lead copper oxide PbCu2O2 [#15]; r2SCAN; unit cell volume 300.8 Å³; number of formula units Z 4
h-BN [#194]; LDA; unit cell volume 34.72 Å³; number of atoms in the cell 4
pyrite-type RhSe2 [Pa-3]; PBE+D3; cell volume V 217.4 Å³; number of atoms in the cell 12
LiNiPd2 [I4/mmm]; r2SCAN; cell volume (8 atoms) 104.1 Å³
intermetallic Mg2AuRh [#225]; LDA; unit cell volume (Z = 4) 243.2 Å³; volume per atom 15.20 Å³
Au2AlGaS4 [I-4]; PBEsol; unit cell volume 329.1 Å³; number of formula units Z 2; volume per atom 20.57 Å³
intermetallic La2AcHg [#123]; r2SCAN; unit cell volume 138.6 Å³; number of formula units Z 1
Hf2ZrCN [R3m]; r2SCAN; unit cell volume (hexagonal axes, Z = 3) 220.7 Å³
intermetallic Pd5AgZn4 [#123]; r2SCAN; volume of the conventional unit cell (10 atoms) 143.3 Å³
intermetallic Fe4CoNi15 [#123]; HSE06; cell volume 224.4 Å³; number of formula units Z 1
YZnGaO4 [R3m]; PBE; unit cell volume (hexagonal axes) 269.2 Å³; number of atoms in the cell 21
zirconium nickel silicide Zr3Ni2Si4 [#12]; r2SCAN; volume of the unit cell (Z = 2) 276.1 Å³